Simulation summary

amorphous silicon aluminum oxynitride (Si0.63Al0.37O1.343N0.315) / r2SCAN+rVV10 (remark: a learned potential made the glass) / isochoric specific heat capacity from harmonic phonons at 100 K 0.235 J g⁻¹ K⁻¹ / isochoric specific heat capacity from harmonic phonons at 150 K 0.394 J g⁻¹ K⁻¹ / isochoric specific heat capacity from harmonic phonons at 200 K 0.531 J g⁻¹ K⁻¹ / isochoric specific heat capacity from harmonic phonons at 250 K 0.648 J g⁻¹ K⁻¹ / isochoric specific heat capacity from harmonic phonons at room temperature 0.744 J g⁻¹ K⁻¹ / isochoric specific heat capacity from harmonic phonons at 400 K 0.888 J g⁻¹ K⁻¹
amorphous Si0.42Ge0.27Se0.26Te0.05 / r2SCAN+rVV10 (remark: a learned potential made the glass) / isochoric specific heat capacity from harmonic phonons at 500 K 0.408 J g⁻¹ K⁻¹ / isochoric specific heat capacity from harmonic phonons at 600 K 0.414 J g⁻¹ K⁻¹
amorphous Se0.86As0.14 / r2SCAN+rVV10 (remark: a learned potential made the glass) / isochoric specific heat capacity from harmonic phonons at 100 K 0.229 J g⁻¹ K⁻¹ / isochoric specific heat capacity from harmonic phonons at 150 K 0.268 J g⁻¹ K⁻¹ / isochoric specific heat capacity from harmonic phonons at 200 K 0.287 J g⁻¹ K⁻¹ / isochoric specific heat capacity from harmonic phonons at 250 K 0.297 J g⁻¹ K⁻¹ / isochoric specific heat capacity from harmonic phonons at room temperature 0.303 J g⁻¹ K⁻¹ / isochoric specific heat capacity from harmonic phonons at 400 K 0.309 J g⁻¹ K⁻¹
amorphous Si0.67B0.19Al0.14O1.84 / r2SCAN+rVV10 (remark: a learned potential made the glass; the cells have voids) / isochoric specific heat capacity from harmonic phonons at 100 K 0.277 J g⁻¹ K⁻¹ / isochoric specific heat capacity from harmonic phonons at 150 K 0.430 J g⁻¹ K⁻¹ / isochoric specific heat capacity from harmonic phonons at 200 K 0.561 J g⁻¹ K⁻¹ / isochoric specific heat capacity from harmonic phonons at 250 K 0.672 J g⁻¹ K⁻¹ / isochoric specific heat capacity from harmonic phonons at room temperature 0.765 J g⁻¹ K⁻¹ / isochoric specific heat capacity from harmonic phonons at 400 K 0.911 J g⁻¹ K⁻¹
amorphous Se0.5Te0.32Ge0.18 / r2SCAN+rVV10 (remark: a learned potential made the glass) / isochoric specific heat capacity from harmonic phonons at 100 K 0.196 J g⁻¹ K⁻¹ / isochoric specific heat capacity from harmonic phonons at 150 K 0.227 J g⁻¹ K⁻¹ / isochoric specific heat capacity from harmonic phonons at 200 K 0.243 J g⁻¹ K⁻¹ / isochoric specific heat capacity from harmonic phonons at 250 K 0.251 J g⁻¹ K⁻¹ / isochoric specific heat capacity from harmonic phonons at room temperature 0.255 J g⁻¹ K⁻¹ / isochoric specific heat capacity from harmonic phonons at 400 K 0.260 J g⁻¹ K⁻¹
amorphous Zn0.42Ge0.29W0.2Ga0.09O1.74 / r2SCAN+rVV10 (remark: a learned potential made the glass) / isochoric specific heat capacity from harmonic phonons at 100 K 0.197 J g⁻¹ K⁻¹ / isochoric specific heat capacity from harmonic phonons at 150 K 0.279 J g⁻¹ K⁻¹ / isochoric specific heat capacity from harmonic phonons at 200 K 0.341 J g⁻¹ K⁻¹ / isochoric specific heat capacity from harmonic phonons at 250 K 0.388 J g⁻¹ K⁻¹ / isochoric specific heat capacity from harmonic phonons at room temperature 0.424 J g⁻¹ K⁻¹ / isochoric specific heat capacity from harmonic phonons at 400 K 0.473 J g⁻¹ K⁻¹
amorphous Fe0.77B0.14Ni0.09 / r²SCAN (remark: a learned potential made the glass; some cells are partly ordered) / isochoric specific heat capacity from harmonic phonons at 100 K 0.235 J g⁻¹ K⁻¹ / isochoric specific heat capacity from harmonic phonons at 150 K 0.330 J g⁻¹ K⁻¹ / isochoric specific heat capacity from harmonic phonons at 200 K 0.385 J g⁻¹ K⁻¹ / isochoric specific heat capacity from harmonic phonons at 250 K 0.418 J g⁻¹ K⁻¹ / isochoric specific heat capacity from harmonic phonons at room temperature 0.439 J g⁻¹ K⁻¹ / isochoric specific heat capacity from harmonic phonons at 400 K 0.464 J g⁻¹ K⁻¹
amorphous Zr0.62Ti0.38 / r²SCAN (remark: a learned potential made the glass; some cells are partly ordered) / isochoric specific heat capacity from harmonic phonons at 500 K 0.328 J g⁻¹ K⁻¹ / isochoric specific heat capacity from harmonic phonons at 600 K 0.329 J g⁻¹ K⁻¹
amorphous In0.45Zn0.32Ge0.23O1.46 / r2SCAN+rVV10 (remark: a learned potential made the glass) / isochoric specific heat capacity from harmonic phonons at 100 K 0.194 J g⁻¹ K⁻¹ / isochoric specific heat capacity from harmonic phonons at 150 K 0.277 J g⁻¹ K⁻¹ / isochoric specific heat capacity from harmonic phonons at 200 K 0.340 J g⁻¹ K⁻¹ / isochoric specific heat capacity from harmonic phonons at 250 K 0.386 J g⁻¹ K⁻¹ / isochoric specific heat capacity from harmonic phonons at room temperature 0.421 J g⁻¹ K⁻¹ / isochoric specific heat capacity from harmonic phonons at 400 K 0.464 J g⁻¹ K⁻¹
amorphous C-Si (11 at.% Si, balance C, 3.115 g/cm3) / r2SCAN+rVV10 (remark: a learned potential made the glass) / isochoric specific heat capacity from harmonic phonons at 500 K 1.15 J g⁻¹ K⁻¹ / isochoric specific heat capacity from harmonic phonons at 600 K 1.30 J g⁻¹ K⁻¹
amorphous Ge0.34Se0.3Te0.26As0.1 / r2SCAN+rVV10 (remark: a learned potential made the glass) / isochoric specific heat capacity from harmonic phonons at 100 K 0.202 J g⁻¹ K⁻¹ / isochoric specific heat capacity from harmonic phonons at 150 K 0.237 J g⁻¹ K⁻¹ / isochoric specific heat capacity from harmonic phonons at 200 K 0.254 J g⁻¹ K⁻¹ / isochoric specific heat capacity from harmonic phonons at 250 K 0.262 J g⁻¹ K⁻¹ / isochoric specific heat capacity from harmonic phonons at room temperature 0.268 J g⁻¹ K⁻¹ / isochoric specific heat capacity from harmonic phonons at 400 K 0.273 J g⁻¹ K⁻¹
amorphous SiNH (atomic ratio Si:N:H = 46:40:14, 2.864 g/cm3) / r2SCAN+rVV10 (remark: a learned potential made the glass) / isochoric specific heat capacity from harmonic phonons at 100 K 0.186 J g⁻¹ K⁻¹ / isochoric specific heat capacity from harmonic phonons at 150 K 0.346 J g⁻¹ K⁻¹ / isochoric specific heat capacity from harmonic phonons at 200 K 0.494 J g⁻¹ K⁻¹ / isochoric specific heat capacity from harmonic phonons at 250 K 0.623 J g⁻¹ K⁻¹ / isochoric specific heat capacity from harmonic phonons at room temperature 0.732 J g⁻¹ K⁻¹ / isochoric specific heat capacity from harmonic phonons at 400 K 0.895 J g⁻¹ K⁻¹
amorphous Se0.87Si0.13 / r2SCAN+rVV10 (remark: a learned potential made the glass) / isochoric specific heat capacity from harmonic phonons at 500 K 0.335 J g⁻¹ K⁻¹ / isochoric specific heat capacity from harmonic phonons at 600 K 0.338 J g⁻¹ K⁻¹
amorphous Si0.89Ca0.11Ox / r2SCAN+rVV10 (remark: a learned potential made the glass) / isochoric specific heat capacity from harmonic phonons at 100 K 0.272 J g⁻¹ K⁻¹ / isochoric specific heat capacity from harmonic phonons at 150 K 0.421 J g⁻¹ K⁻¹ / isochoric specific heat capacity from harmonic phonons at 200 K 0.544 J g⁻¹ K⁻¹ / isochoric specific heat capacity from harmonic phonons at 250 K 0.647 J g⁻¹ K⁻¹ / isochoric specific heat capacity from harmonic phonons at room temperature 0.734 J g⁻¹ K⁻¹ / isochoric specific heat capacity from harmonic phonons at 400 K 0.865 J g⁻¹ K⁻¹
amorphous Hf0.57Al0.31Si0.06Ti0.06O1.84 / r2SCAN+rVV10 (remark: a learned potential made the glass) / isochoric specific heat capacity from harmonic phonons at 500 K 0.427 J g⁻¹ K⁻¹ / isochoric specific heat capacity from harmonic phonons at 600 K 0.445 J g⁻¹ K⁻¹
amorphous Zr0.5Ti0.3Bi0.2O1.9 / r2SCAN+rVV10 (remark: a learned potential made the glass) / isochoric specific heat capacity from harmonic phonons at 100 K 0.171 J g⁻¹ K⁻¹ / isochoric specific heat capacity from harmonic phonons at 150 K 0.261 J g⁻¹ K⁻¹ / isochoric specific heat capacity from harmonic phonons at 200 K 0.332 J g⁻¹ K⁻¹ / isochoric specific heat capacity from harmonic phonons at 250 K 0.383 J g⁻¹ K⁻¹ / isochoric specific heat capacity from harmonic phonons at room temperature 0.420 J g⁻¹ K⁻¹ / isochoric specific heat capacity from harmonic phonons at 400 K 0.467 J g⁻¹ K⁻¹
amorphous Te0.4Se0.36Ge0.24 / r2SCAN+rVV10 (remark: a learned potential made the glass) / isochoric specific heat capacity from harmonic phonons at 100 K 0.190 J g⁻¹ K⁻¹ / isochoric specific heat capacity from harmonic phonons at 150 K 0.220 J g⁻¹ K⁻¹ / isochoric specific heat capacity from harmonic phonons at 200 K 0.234 J g⁻¹ K⁻¹ / isochoric specific heat capacity from harmonic phonons at 250 K 0.242 J g⁻¹ K⁻¹ / isochoric specific heat capacity from harmonic phonons at room temperature 0.246 J g⁻¹ K⁻¹ / isochoric specific heat capacity from harmonic phonons at 400 K 0.251 J g⁻¹ K⁻¹
amorphous Co0.77B0.12P0.11 / r²SCAN (remark: a learned potential made the glass) / isochoric specific heat capacity from harmonic phonons at 100 K 0.229 J g⁻¹ K⁻¹ / isochoric specific heat capacity from harmonic phonons at 150 K 0.323 J g⁻¹ K⁻¹ / isochoric specific heat capacity from harmonic phonons at 200 K 0.378 J g⁻¹ K⁻¹ / isochoric specific heat capacity from harmonic phonons at 250 K 0.412 J g⁻¹ K⁻¹ / isochoric specific heat capacity from harmonic phonons at room temperature 0.434 J g⁻¹ K⁻¹ / isochoric specific heat capacity from harmonic phonons at 400 K 0.459 J g⁻¹ K⁻¹
amorphous In0.38Sn0.36Al0.18Hf0.08O1.72 / r2SCAN+rVV10 (remark: a learned potential made the glass) / isochoric specific heat capacity from harmonic phonons at 500 K 0.453 J g⁻¹ K⁻¹ / isochoric specific heat capacity from harmonic phonons at 600 K 0.468 J g⁻¹ K⁻¹
amorphous Ta0.8Hf0.13Sc0.07Ox / r2SCAN+rVV10 (remark: a learned potential made the glass) / isochoric specific heat capacity from harmonic phonons at 100 K 0.128 J g⁻¹ K⁻¹ / isochoric specific heat capacity from harmonic phonons at 150 K 0.188 J g⁻¹ K⁻¹ / isochoric specific heat capacity from harmonic phonons at 200 K 0.235 J g⁻¹ K⁻¹ / isochoric specific heat capacity from harmonic phonons at 250 K 0.270 J g⁻¹ K⁻¹ / isochoric specific heat capacity from harmonic phonons at room temperature 0.297 J g⁻¹ K⁻¹ / isochoric specific heat capacity from harmonic phonons at 400 K 0.332 J g⁻¹ K⁻¹
amorphous Fe67Zr20B13 / r²SCAN (remark: a learned potential made the glass) / isochoric specific heat capacity from harmonic phonons at 100 K 0.230 J g⁻¹ K⁻¹ / isochoric specific heat capacity from harmonic phonons at 150 K 0.305 J g⁻¹ K⁻¹ / isochoric specific heat capacity from harmonic phonons at 200 K 0.347 J g⁻¹ K⁻¹ / isochoric specific heat capacity from harmonic phonons at 250 K 0.372 J g⁻¹ K⁻¹ / isochoric specific heat capacity from harmonic phonons at room temperature 0.388 J g⁻¹ K⁻¹ / isochoric specific heat capacity from harmonic phonons at 400 K 0.406 J g⁻¹ K⁻¹
amorphous Hf0.6Al0.4O1.8 / r2SCAN+rVV10 (remark: a learned potential made the glass) / isochoric specific heat capacity from harmonic phonons at 500 K 0.415 J g⁻¹ K⁻¹ / isochoric specific heat capacity from harmonic phonons at 600 K 0.432 J g⁻¹ K⁻¹
amorphous Cu0.51La0.49 / r²SCAN (remark: a learned potential made the glass) / isochoric specific heat capacity from harmonic phonons at 500 K 0.246 J g⁻¹ K⁻¹ / isochoric specific heat capacity from harmonic phonons at 600 K 0.247 J g⁻¹ K⁻¹
amorphous Se0.52As0.39Ge0.09 / r2SCAN+rVV10 (remark: a learned potential made the glass) / isochoric specific heat capacity from harmonic phonons at 500 K 0.318 J g⁻¹ K⁻¹ / isochoric specific heat capacity from harmonic phonons at 600 K 0.320 J g⁻¹ K⁻¹